DFT results

| crystal | theory | interfacial distance [Å] |
|---|---|---|
| Ru (0001)/PbF2 (110) (fluorite type) interface | r²SCAN+rVV10 | 2.19 |